Simulation summary

| Formula | Symmetry | Case | Functional | Remark | Result | expt. |
|---|---|---|---|---|---|---|
| glassy ZnO–SiO2–WO3 (51 mol% ZnO, 30 mol% SiO2, 19 mol% WO3) | - | - | r2SCAN+rVV10 | a learned potential made the glass | harmonic phonon specific heat at 500 K 0.551 J g⁻¹ K⁻¹; harmonic phonon specific heat at 600 K 0.575 J g⁻¹ K⁻¹ | - |
| Sc2SnSe4 | C2/m | - | HISS+SOC | - | calculated direct band gap 1.704 eV | - |
| Sr2LaF7 | P3m1 | - | r²SCAN | - | ΔEf -4.30 eV/atom | - |
| Sr2CrTaO6 | I4/m | - | r2SCAN+U | - | zz component of the Sr electric-field-gradient tensor in its principal axis system -2.10 ×10²¹ V/m²; asymmetry parameter η of the Sr EFG tensor 0.00; absolute value of eQV_zz/h at the strontium nucleus 15.5 MHz; maximum strontium nuclear quadrupole resonance (NQR) frequency 2.59 MHz; zz component of the Cr electric-field-gradient tensor in its principal axis system 0.161 ×10²¹ V/m²; asymmetry parameter η of the Cr EFG tensor 0.00 | - |
| CsSbF6 | R-3 | - | r²SCAN | - | bulk-to-shear modulus ratio 2.13; longitudinal speed of sound 2.37 km/s; shear-wave speed cs 1.27 km/s; mean sound speed 1.42 km/s; θ_Debye 161 K; minimum lattice thermal conductivity κ_min 0.40 W/mK | - |
| DyRhSn | P-62m | - | r²SCAN | - | real part ε1 of the complex permittivity for 633 nm light 9.8; dielectric loss factor ε″ at 633 nm wavelength 16 | - |
| orthorhombic IrSc3 | Pnma | - | r²SCAN | - | elastic constant C11 114 GPa; elastic constant C12 62.3 GPa; elastic constant C13 73.5 GPa; elastic constant C22 114 GPa; elastic constant C23 69.7 GPa; elastic constant C33 133 GPa | - |
| Ca2MnO4 | - | (010) film, about 14 Å thick (on the ordered crystal's own axes), with Mg for the outermost Ca | r²SCAN | - | largest local spin magnetic moment μ_spin 2.739 Bohr magnetons | - |
| monoclinic C7H16ClNO4 | P2_1 | - | r2SCAN+rVV10 | - | absolute value of eQV_zz/h at the chlorine nucleus 5.84 MHz; maximum chlorine nuclear quadrupole resonance (NQR) frequency 3.23 MHz | - |
| trigonal ZrHfS3Te | P-3m1 | neutral V_{S} defect (site 2 of 3), relative to the pure elements, supercell of 36 atoms | rev-vdW-DF2 | doubtful: it includes the strain energy of another functional's geometry | E_form 4.43 eV | - |
| Ag4InSn3Sb4 | Pm | - | PBEsol | - | lowest ω_opt(Γ) (< 0 if imaginary) 11.31 cm-1 | - |
| rhombohedral GaNiSi2O6 | R3 | ordered R3 structure with 23% unlike-atom pairs | HSE06 | - | calculated energy gap 1.01 eV | - |
| monoclinic BiLuO3 | C2/c | H_{i} defect | HSE06 | - | transition level ε(−1/+1) measured from the VBM 3.31 eV; transition level ε(−1/+1) measured down from the CBM 0.79 eV | - |
| half-Heusler BiCoZr | - | - | r2SCANh | - | atomic volume 19.5 Å³ per atom | - |
| tetragonal CdZnZr4 | P4/nmm | - | mBEEF | - | electronic density of states near the Fermi level (within about 0.4 eV) 0.919 states/eV per atom | - |
| cubic AlIn3Sb4 | P-43m | Sb_{Al} defect | r2SCAN+rVV10 with HSE06 band edges | - | zero-phonon line energy E_ZPL for capture of an electron by the defect with charge +2 0.55 eV; Franck–Condon shift for electron capture at charge +2 0.10 eV; mean phonon energy ħω for electron capture at q = +2 17 meV; Huang–Rhys factor S (lower bound, electron capture, q = +2) 6.2; classical barrier for nonradiative electron capture in the +2 charge state 0.47 eV; photoluminescence peak energy for radiative recombination of a conduction-band electron with the defect in charge state +2 0.44 eV | - |
| MnSnGeO6 | P42nm | - | r2SCAN+U shifted to the HSE06 gap | - | calculated excess of the optical onset over the energy gap 0.97 eV; absorption threshold for vertical transitions at α = 10 μm⁻¹ 3.84 eV; α at 589 nm (direct transitions only) 0.00 per μm; ideal PCE at 0.5 μm absorber thickness (direct transitions only) 2.4 % | - |
| (110) orthorhombic KHS surface | Pmc2_1 | t_film = 4.1 Å | PBEsol | - | surface ionization potential 4.29 eV | - |
| tetragonal Fe2GdSi2 | I4/mmm | using the LaFe2Si2 cell parameters | r²SCAN | doubtful | lowest ω_opt(Γ) (< 0 if imaginary) 115.1 cm-1 | - |
| tetragonal CuIr2Pt | P4/mmm | - | r²SCAN | - | atomic volume 13.9 Å³ per atom | - |
| SnS(100) (Pnma)/SnO2(110) (P4_2/mnm) junction | - | - | r2SCAN+rVV10 | this method missed its lab check | conduction band step from SnO2 to SnS 1.14 eV | - |
| K12Hg2BiTe5 | R-3m | - | r2SCAN+rVV10 | - | mass per unit volume 3.42 g/cm^3; decomposition energy ΔEd (compound minus competing phases) 18 meV/atom; cohesive energy 2.36 eV/atom | - |
| rhombohedral Co3TeO8 | R-3m | - | r2SCAN+U+rVV10 | - | relative change in magnetic moment per unit volumetric strain, (dM/M)/(dV/V) 0.71; modulus of hydrostatic compression 46.3 GPa | - |
| orthorhombic Sn3Ho2Pb3S12 | Pmc2_1 | - | r²SCAN | - | shear modulus G 32.3 GPa; Young's modulus E 81.3 GPa; transverse contraction ratio 0.26; mass per unit volume 6.10 g/cm^3; modulus of hydrostatic compression 55.8 GPa; universal anisotropy index (5G_V/GR + KV/KR − 6) 0.07 | Sn3Ho2Pb3S12 (orthorhombic): density = 6.222 g/cm³ (calculated from X-ray cell) |
| Ag2Al2TeSe3 | C2 | Mg on Al's site, in the growth that favours it most | r2SCAN+rVV10 with HSE06 band edges | - | defect formation energy at the valence band maximum (q = 0) 1.54 eV; defect formation energy at the valence band maximum (q = -1) 1.68 eV | - |
| ScHf3N2S2 | P3m1 | - | HSE12s | - | electronic density of states near the Fermi level (within about 0.2 eV) 0.310 states/eV per atom | - |
| SiO2(001) (I-42d)/Sr4P2O(001) (I4/mmm) junction | - | - | r2SCAN+rVV10 with HSE06 band edges | - | valence band step from Sr4P2O to SiO2 -5.55 eV; conduction band step from Sr4P2O to SiO2 0.37 eV | - |
| wurtz-stannite CdCu2SiS4 | - | As_{Si} defect, substitution level 1/4 | HSE06 | - | calculated largest energy gap near the Fermi level 0.802 eV; calculated E_LUMO − E_HOMO 0.601 eV; total magnetization of the cell 1 Bohr magnetons; largest local spin magnetic moment μ_spin 0.178 Bohr magnetons | undoped CdCu2SiS4 (orthorhombic, Pmn21): band gap = 2.45 eV |
| Sr2TeF2 | I4/mmm | (101) surface | r²SCAN | perhaps lowered by a distortion | surface energy 0.60 J/m² | - |
| CsCl-type GaIr | Pm-3m | - | PBEsol + SOC | - | TCR at 300 K 0.35 % per K; ρ(77 K) 2.6 μΩ·cm; 300 K resistivity of a 8 nm line along the most conductive of the three axes 39 μΩ·cm; current-weighted MFP at 300 K 18 nm; Drude momentum relaxation time at 300 K 17 fs; electronic thermal conductivity from the Wiedemann–Franz law at 300 K 59 W/mK | - |
| V4Mo | R-3m | at 16 GPa | r²SCAN | - | a-axis lattice constant 4.156 angstrom; c lattice constant 12.82 angstrom; mass per unit volume 7.784 g/cm^3; mean distance to the closest neighbouring atom 2.528 angstrom; minimum first-shell coordination distance d_min of V 2.518 angstrom; first-shell V bond distance (max.) 2.973 angstrom | - |
| monoclinic PtBa8N2 | C2/m | - | r2SCAN+rVV10 | - | mean net atomic charge of Ba from Bader analysis 0.68 e; mean net atomic charge of Pt from Bader analysis -1.70 e; mean net atomic charge of N from Bader analysis -1.86 e | - |